Simulation summary

Q: What does r²SCAN give for Zr5Sb3S (P63/mcm)?
A: The density is 7.50 g/cm³, the cohesive energy per atom is 5.40 eV per atom and the Fermi-level density of states is 0.51 per eV per atom.

Task: estimate the r2SCAN+U result for Rb2NiF6 (Fm-3m).
Answer: density 3.84 g/cm³ and E_hull (compound itself excluded from the hull) -108 meV per atom